HfSiO4 in P4/nbm | SevenNet-0+D3(BJ) (machine-learned potential) | unit cell volume 114.9 Å³ | number of atoms in the cell 12
Zn2CoO4 in I-42d | r2SCAN+U | unit cell volume 341.3 Å³ | number of formula units Z 4
In in Im-3m | DFT-PBEsol | unit cell volume 51.48 Å³ | number of atoms in the cell 2
CsAgH2 in R-3m | DFT-PBEsol | unit cell volume (hexagonal axes, 12 atoms) 197.0 Å³